DFT results

formula  space group  case  method  remark  result
anatase TiO2  I41/amd, no. 141  P(i) center  DD-RSH-CAM  -  zero phonon line (hole capture at charge +4) 3.78 eV; relaxation energy (hole capture at charge +4) 1.18 eV; mean phonon energy (hole capture at charge +4) 89 meV; lower bound on the Huang Rhys factor (hole capture at charge +4) 13.3; classical barrier to nonradiative capture (hole capture at charge +4) 1.43 eV; emission peak if radiative (hole capture at charge +4) 2.60 eV
Sr3WO6  P21/c, no. 14  V(O) center, 4e site (0.39, 0.05, 0.28)  r2SCAN with HSE06 band edges  further charges may be stable; From another starting structure this defect rearranged the whole cell, so a lower form exists, its energies are upper limits, and its levels may be wrong  zero phonon line (hole capture at charge +1) 3.50 eV; mean phonon energy (hole capture at charge +1) 49 meV; emission peak if radiative (hole capture at charge +1) 2.16 eV
Y3ScO6  Ia-3, no. 206  Ni(Sc) center  r2SCAN with HSE06 band edges  -  zero phonon line (electron capture at charge 0) 3.59 eV; relaxation energy (electron capture at charge 0) 1.21 eV; mean phonon energy (electron capture at charge 0) 59 meV; lower bound on the Huang Rhys factor (electron capture at charge 0) 20.3; classical barrier to nonradiative capture (electron capture at charge 0) 1.17 eV; emission peak if radiative (electron capture at charge 0) 2.38 eV
GaSe2  P1, no. 1  H(i) center  r2SCAN+rVV10 with HSE06 band edges  -  zero phonon line (electron capture at charge +1) 0.88 eV; relaxation energy (electron capture at charge +1) 0.59 eV; mean phonon energy (electron capture at charge +1) 44 meV; classical barrier to nonradiative capture (electron capture at charge +1) 0.03 eV
wolframite-type ScTaO4  P2/c, no. 13  V(O) center, 4g (0.28, 0.39, 0.06)  HSE06  further charges may be stable  zero phonon line (hole capture at charge +1) 3.80 eV; relaxation energy (hole capture at charge +1) 1.28 eV; mean phonon energy (hole capture at charge +1) 56 meV; lower bound on the Huang Rhys factor (hole capture at charge +1) 23.1; classical barrier to nonradiative capture (hole capture at charge +1) 1.24 eV; emission peak if radiative (hole capture at charge +1) 2.52 eV
double perovskite Ba2ZnMoO6  -  F(O) center  r2SCAN with HSE06 band edges  further charges may be stable  zero phonon line (hole capture at charge 0) 2.91 eV; relaxation energy (hole capture at charge 0) 0.88 eV; mean phonon energy (hole capture at charge 0) 71 meV; lower bound on the Huang Rhys factor (hole capture at charge 0) 12.4; classical barrier to nonradiative capture (hole capture at charge 0) 1.16 eV; emission peak if radiative (hole capture at charge 0) 2.02 eV
α-ZnP2  P43212, no. 96  Se(P) center, site 8b, x/a = 0.01, y/b = 0.02, z/c = 0.37  r2SCAN with HSE06 band edges  -  zero phonon line (hole capture at charge 0) 1.53 eV; mean phonon energy (hole capture at charge 0) 23 meV
SrMgB2O5  P21/c, no. 14  Mg(Sr) center  r2SCAN with HSE06 band edges  -  zero phonon line (electron capture at charge +1) 4.99 eV; relaxation energy (electron capture at charge +1) 1.29 eV; mean phonon energy (electron capture at charge +1) 90 meV; classical barrier to nonradiative capture (electron capture at charge +1) 2.64 eV; emission peak if radiative (electron capture at charge +1) 3.70 eV; emission width at 300 K (electron capture at charge +1) 0.83 eV
wolframite InTaO4  P2/c, no. 13  V(O) center, 4g (0.24, 0.12, 0.6)  r2SCAN with HSE06 band edges  further charges may be stable  zero phonon line (hole capture at charge 0) 3.22 eV; relaxation energy (hole capture at charge 0) 1.17 eV; mean phonon energy (hole capture at charge 0) 48 meV; lower bound on the Huang Rhys factor (hole capture at charge 0) 24.5; classical barrier to nonradiative capture (hole capture at charge 0) 0.90 eV; emission peak if radiative (hole capture at charge 0) 2.05 eV
ZnGaAlO4  Imma, no. 74  Li(Zn) center  r2SCAN with HSE06 band edges  further charges may be stable  zero phonon line (electron capture at charge 0) 4.09 eV; relaxation energy (electron capture at charge 0) 1.13 eV; mean phonon energy (electron capture at charge 0) 65 meV; lower bound on the Huang Rhys factor (electron capture at charge 0) 17.4; classical barrier to nonradiative capture (electron capture at charge 0) 1.93 eV; emission peak if radiative (electron capture at charge 0) 2.96 eV
3C-GaP  -  P(Ga) center  HSE06  -  zero phonon line (electron capture at charge +2) 1.21 eV; relaxation energy (electron capture at charge +2) 0.30 eV; mean phonon energy (electron capture at charge +2) 33 meV; lower bound on the Huang Rhys factor (electron capture at charge +2) 8.9; classical barrier to nonradiative capture (electron capture at charge +2) 0.71 eV; emission peak if radiative (electron capture at charge +2) 0.92 eV
4H-SiC  P63mc, no. 186  La(Si) center, 2a site at (0, 0, 0)  DD-RSH-CAM  -  zero phonon line (electron capture at charge 0) 2.07 eV; relaxation energy (electron capture at charge 0) 0.46 eV; mean phonon energy (electron capture at charge 0) 69 meV; lower bound on the Huang Rhys factor (electron capture at charge 0) 6.7; classical barrier to nonradiative capture (electron capture at charge 0) 1.42 eV; emission peak if radiative (electron capture at charge 0) 1.62 eV
ordered Mg0.75Zn0.25O  Cm, no. 8  N(O) center, 2a site at (0.3, 0, 0.3)  r2SCAN with HSE06 band edges  -  zero phonon line (hole capture at charge -1) 2.53 eV; relaxation energy (hole capture at charge -1) 0.79 eV; mean phonon energy (hole capture at charge -1) 60 meV; lower bound on the Huang Rhys factor (hole capture at charge -1) 13.2; classical barrier to nonradiative capture (hole capture at charge -1) 0.94 eV; emission peak if radiative (hole capture at charge -1) 1.73 eV
wolframite-type GaTaO4  -  Ga(Ta) center  r2SCAN with HSE06 band edges  further charges may be stable  zero phonon line (electron capture at charge -1) 3.36 eV; relaxation energy (electron capture at charge -1) 1.20 eV; mean phonon energy (electron capture at charge -1) 54 meV; lower bound on the Huang Rhys factor (electron capture at charge -1) 22.3; classical barrier to nonradiative capture (electron capture at charge -1) 0.97 eV; emission peak if radiative (electron capture at charge -1) 2.16 eV
BaS3  P21212  S vacancy, site 4c at 0.19 0.21 0.59  r2SCAN+rVV10 with HSE06 band edges  The perfect crystal gains by a distortion that a defect or a carrier set off in another calculation, so it is probably unstable at 0 K, and these numbers are for the undistorted form  zero phonon line (hole capture at charge -2) 1.20 eV; relaxation energy (hole capture at charge -2) 0.46 eV; mean phonon energy (hole capture at charge -2) 25 meV; classical barrier to nonradiative capture (hole capture at charge -2) 0.29 eV; emission peak if radiative (hole capture at charge -2) 0.73 eV; emission width at 300 K (hole capture at charge -2) 0.38 eV
La3CuGeS7  P63  Fe on Cu's site  r2SCAN with HSE06 band edges  -  zero phonon line (hole capture at charge 0) 1.69 eV; relaxation energy (hole capture at charge 0) 0.41 eV; mean phonon energy (hole capture at charge 0) 20 meV; lower bound on the Huang Rhys factor (hole capture at charge 0) 20.3; classical barrier to nonradiative capture (hole capture at charge 0) 1.00 eV; emission peak if radiative (hole capture at charge 0) 1.28 eV
ordered In0.25Al0.75P  P-43m, no. 215  P(In) center  HSE06  -  zero phonon line (hole capture at charge +1) 1.33 eV; relaxation energy (hole capture at charge +1) 0.29 eV; mean phonon energy (hole capture at charge +1) 41 meV; lower bound on the Huang Rhys factor (hole capture at charge +1) 7.0; classical barrier to nonradiative capture (hole capture at charge +1) 0.92 eV; emission peak if radiative (hole capture at charge +1) 1.04 eV
αII-VO(PO4)  -  H(i) center  r2SCAN+rVV10 with HSE06 band edges  further charges may be stable  zero phonon line (hole capture at charge 0) 2.13 eV; relaxation energy (hole capture at charge 0) 0.71 eV; mean phonon energy (hole capture at charge 0) 107 meV; lower bound on the Huang Rhys factor (hole capture at charge 0) 6.6; classical barrier to nonradiative capture (hole capture at charge 0) 0.70 eV; emission peak if radiative (hole capture at charge 0) 1.41 eV
YVO4  I41/amd  interstitial H  DD-RSH-CAM  -  zero phonon line (hole capture at charge 0) 3.23 eV; relaxation energy (hole capture at charge 0) 1.32 eV; mean phonon energy (hole capture at charge 0) 92 meV
MgCd3Te4  P-43m  F on Te's site  r2SCAN+rVV10 with HSE06 band edges  -  zero phonon line (electron capture at charge 0) 1.03 eV; relaxation energy (electron capture at charge 0) 0.83 eV; mean phonon energy (electron capture at charge 0) 13 meV; lower bound on the Huang Rhys factor (electron capture at charge 0) 62.9; classical barrier to nonradiative capture (electron capture at charge 0) 0.01 eV
MgBeO2  Pna21, no. 33  Be(Mg) center  r2SCAN with HSE06 band edges  -  zero phonon line (electron capture at charge +1) 5.47 eV; relaxation energy (electron capture at charge +1) 2.04 eV; mean phonon energy (electron capture at charge +1) 72 meV; lower bound on the Huang Rhys factor (electron capture at charge +1) 28.3; classical barrier to nonradiative capture (electron capture at charge +1) 1.44 eV; emission peak if radiative (electron capture at charge +1) 3.43 eV
Ca4Al2Si2O11  C2, no. 5  B(Si) center  r2SCAN with HSE06 band edges  -  zero phonon line (electron capture at charge 0) 5.48 eV; mean phonon energy (electron capture at charge 0) 72 meV; emission peak if radiative (electron capture at charge 0) 4.47 eV
ferroelectric LiNbO3  -  Ru(Nb) center  HSE06  further charges may be stable  zero phonon line (hole capture at charge -1) 2.89 eV; relaxation energy (hole capture at charge -1) 0.87 eV; mean phonon energy (hole capture at charge -1) 84 meV; lower bound on the Huang Rhys factor (hole capture at charge -1) 10.2; classical barrier to nonradiative capture (hole capture at charge -1) 1.18 eV; emission peak if radiative (hole capture at charge -1) 2.02 eV
orthorhombic CaZrO3  -  N(O) center, 8d: 0.2, 0.56, 0.7  r2SCAN with HSE06 band edges  -  zero phonon line (electron capture at charge 0) 3.44 eV; relaxation energy (electron capture at charge 0) 1.23 eV; mean phonon energy (electron capture at charge 0) 55 meV; lower bound on the Huang Rhys factor (electron capture at charge 0) 22.2; emission peak if radiative (electron capture at charge 0) 2.21 eV